Simulation summary

Formula	Symmetry	Case	Functional	Remark	Result
B2 calcia	-	-	r2SCAN + SOC	-	valence-band spin splitting 0.00 meV; k-linear spin-splitting coefficient of the valence band 0.00 eV Å; spin-splitting energy ΔE (CB) 0.00 meV; spin-splitting coefficient α for conduction electrons 0.00 eV Å
PtCo3Al4	P4/mmm	-	WC	-	density of states N(E) averaged over approximately EF ± 0.2 eV 0.341 states/eV per atom
low quartz (silicon dioxide)	-	(Mg_Si–Ga_Si) defect complex	PBE0	Ga_Si–Mg_Si(-3) may not be converged	Eb (Ga_Si (q = -1) + Mg_Si (q = -2) → (Ga_Si–Mg_Si) (q = -3), positive = bound) -2.12 eV
In₄BiTe₂	C2/m	-	r2SCAN+rVV10	-	C11 43.5 GPa; C12 25.8 GPa; C13 31.6 GPa; C22 59.0 GPa; C23 26.1 GPa; C33 40.9 GPa
Zn₂GeSiAs₄	I4̄	-	r²SCAN	-	per-axis rms displacement of Zn atoms from equilibrium at 298 K 0.103 angstrom; per-axis rms displacement of Ge atoms from equilibrium at 298 K 0.085 angstrom; per-axis rms displacement of Si atoms from equilibrium at 298 K 0.084 angstrom; per-axis rms displacement of As atoms from equilibrium at 298 K 0.086 angstrom
Ti₅Rh₄Ir	P4/mmm	-	r²SCAN	-	interband imaginary permittivity ε″ at 0.5 eV 52; interband imaginary permittivity ε″ at 0.75 eV 34; interband imaginary permittivity ε″ at 1 eV 26; interband imaginary permittivity ε″ at 1.25 eV 29; interband imaginary permittivity ε″ at 1.5 eV 29; interband imaginary permittivity ε″ at 2 eV 22
Ba₂CuTeO₆	C2/m	-	revPBE	it relaxed far from the starting structure; the highest of several in any direction	LO phonon frequency at Γ 637 cm⁻¹
Y₄CoIn₃	P4/mmm	-	r²SCAN	-	C11 96.9 GPa; C12 44.3 GPa; C13 53.0 GPa; C33 91.7 GPa; C44 51.0 GPa; C66 46.5 GPa